{"formula": "Sr5Cd2Sb5F", "sg": "#63", "xc": "r2SCAN+rVV10", "reflectivity at 450 nm [%]": 42, "reflectivity at 550 nm [%]": 37, "reflectivity at 633 nm [%]": 36, "reflectivity at 650 nm [%]": 35}
{"formula": "SrRhAs", "sg": "I41md", "xc": "DFT-r2SCAN", "reflectivity at 450 nm [%]": 47, "reflectivity at 550 nm [%]": 48, "reflectivity at 633 nm [%]": 50, "reflectivity at 650 nm [%]": 51}